{"compound": "SnPb3Se4", "space_group": "P4/mmm", "method": "r²SCAN+rVV10", "mean Bader basin volume (Pb) [Å³]": 25.4, "mean Bader basin volume (Sn) [Å³]": 24.5, "mean Bader basin volume (Se) [Å³]": 31.7}
{"compound": "Zn2PtSc", "space_group": "Pmmn", "method": "r2SCAN", "mean Bader basin volume (Sc) [Å³]": 10.3, "mean Bader basin volume (Pt) [Å³]": 23.5, "mean Bader basin volume (Zn) [Å³]": 14.3}
{"compound": "Sn3AlSr2", "space_group": "Cm", "method": "r2SCAN", "mean Bader basin volume (Sr) [Å³]": 21.2, "mean Bader basin volume (Al) [Å³]": 21.8, "mean Bader basin volume (Sn) [Å³]": 37.7}
{"compound": "C5H3Ag2N3O5", "space_group": "P21/c", "method": "r²SCAN+rVV10", "mean Bader basin volume (Ag) [Å³]": 18.9, "mean Bader basin volume (C) [Å³]": 7.7, "mean Bader basin volume (O) [Å³]": 13.6, "mean Bader basin volume (N) [Å³]": 10.6, "mean Bader basin volume (H) [Å³]": 5.0}
{"compound": "AgAuF3", "space_group": "Pmmn", "method": "r2SCAN", "mean Bader basin volume (Ag) [Å³]": 19.5, "mean Bader basin volume (Au) [Å³]": 17.3, "mean Bader basin volume (F) [Å³]": 12.6}
{"compound": "Zn2Pd3Ta", "space_group": "P4/mmm", "method": "r2SCAN", "mean Bader basin volume (Ta) [Å³]": 14.6, "mean Bader basin volume (Pd) [Å³]": 16.9, "mean Bader basin volume (Zn) [Å³]": 11.3}
{"compound": "ZrPd12Bi3", "space_group": "P4/mmm", "method": "r2SCAN", "mean Bader basin volume (Zr) [Å³]": 12.4, "mean Bader basin volume (Pd) [Å³]": 16.8, "mean Bader basin volume (Bi) [Å³]": 19.0}
{"compound": "Bi4Zn2Sr3", "space_group": "C2/m", "method": "r²SCAN+rVV10", "mean Bader basin volume (Sr) [Å³]": 20.8, "mean Bader basin volume (Zn) [Å³]": 20.1, "mean Bader basin volume (Bi) [Å³]": 44.6}
{"compound": "GaRh2LaGe", "space_group": "I4mm", "method": "r2SCAN", "mean Bader basin volume (La) [Å³]": 21.4, "mean Bader basin volume (Rh) [Å³]": 19.6, "mean Bader basin volume (Ga) [Å³]": 15.8, "mean Bader basin volume (Ge) [Å³]": 17.6}
{"compound": "Mg8Au2In3", "space_group": "Cmmm", "method": "r2SCAN", "mean Bader basin volume (Mg) [Å³]": 8.3, "mean Bader basin volume (Au) [Å³]": 52.3, "mean Bader basin volume (In) [Å³]": 42.6}
{"compound": "C10H6ClNO", "space_group": "P21/c", "method": "r²SCAN+rVV10", "mean Bader basin volume (C) [Å³]": 9.6, "mean Bader basin volume (H) [Å³]": 6.1, "mean Bader basin volume (O) [Å³]": 17.1, "mean Bader basin volume (N) [Å³]": 15.1, "mean Bader basin volume (Cl) [Å³]": 27.4}
{"compound": "ZrBaS3", "space_group": "C2/m", "method": "r²SCAN+rVV10", "mean Bader basin volume (Ba) [Å³]": 27.4, "mean Bader basin volume (Zr) [Å³]": 12.1, "mean Bader basin volume (S) [Å³]": 29.5}
{"compound": "AcGeBO5", "space_group": "P3121", "method": "r2SCAN", "mean Bader basin volume (Ac) [Å³]": 21.2, "mean Bader basin volume (Ge) [Å³]": 8.0, "mean Bader basin volume (B) [Å³]": 1.2, "mean Bader basin volume (O) [Å³]": 14.5}
{"compound": "Zn2Rh3Mn", "space_group": "Cmmm", "method": "r2SCAN", "mean Bader basin volume (Mn) [Å³]": 10.0, "mean Bader basin volume (Rh) [Å³]": 16.5, "mean Bader basin volume (Zn) [Å³]": 10.6}
{"compound": "Cs3CdBr5", "space_group": "I4/mcm", "method": "r²SCAN+rVV10", "mean Bader basin volume (Cs) [Å³]": 38.6, "mean Bader basin volume (Cd) [Å³]": 20.8, "mean Bader basin volume (Br) [Å³]": 42.9}
{"compound": "Ga6In5", "space_group": "C2/m", "method": "r2SCAN", "mean Bader basin volume (In) [Å³]": 24.1, "mean Bader basin volume (Ga) [Å³]": 20.5}
{"compound": "Sr6CaSnB6O18", "space_group": "R-3", "method": "r2SCAN", "mean Bader basin volume (Sr) [Å³]": 16.5, "mean Bader basin volume (Ca) [Å³]": 11.7, "mean Bader basin volume (Sn) [Å³]": 9.7, "mean Bader basin volume (B) [Å³]": 1.5, "mean Bader basin volume (O) [Å³]": 15.1}
{"compound": "Mg2PtIrO8", "space_group": "Cmmm", "method": "r2SCAN", "mean Bader basin volume (Mg) [Å³]": 4.6, "mean Bader basin volume (Pt) [Å³]": 11.8, "mean Bader basin volume (Ir) [Å³]": 10.6, "mean Bader basin volume (O) [Å³]": 12.4}
{"compound": "Mo2Ta5Ti5", "space_group": "C2/m", "method": "r2SCAN", "mean Bader basin volume (Ti) [Å³]": 11.8, "mean Bader basin volume (Ta) [Å³]": 20.1, "mean Bader basin volume (Mo) [Å³]": 23.2}
{"compound": "Sn5Pb2Ce3", "space_group": "Cmmm", "method": "r2SCAN", "mean Bader basin volume (Ce) [Å³]": 23.1, "mean Bader basin volume (Pb) [Å³]": 30.1, "mean Bader basin volume (Sn) [Å³]": 30.8}
{"compound": "Sn2Au4Y3Si2", "space_group": "Immm", "method": "r2SCAN", "mean Bader basin volume (Y) [Å³]": 16.1, "mean Bader basin volume (Au) [Å³]": 25.0, "mean Bader basin volume (Sn) [Å³]": 21.7, "mean Bader basin volume (Si) [Å³]": 20.3}
{"compound": "CuPt2Nb", "space_group": "Pmmn", "method": "r2SCAN", "mean Bader basin volume (Nb) [Å³]": 12.0, "mean Bader basin volume (Pt) [Å³]": 18.2, "mean Bader basin volume (Cu) [Å³]": 11.1}
{"compound": "LaBaAs2S6", "space_group": "P21/c", "method": "r²SCAN+rVV10", "mean Bader basin volume (Ba) [Å³]": 25.6, "mean Bader basin volume (La) [Å³]": 20.2, "mean Bader basin volume (As) [Å³]": 19.4, "mean Bader basin volume (S) [Å³]": 26.9}
{"compound": "SrB2Se4", "space_group": "R-3", "method": "r²SCAN+rVV10", "mean Bader basin volume (Sr) [Å³]": 21.4, "mean Bader basin volume (B) [Å³]": 7.9, "mean Bader basin volume (Se) [Å³]": 34.7}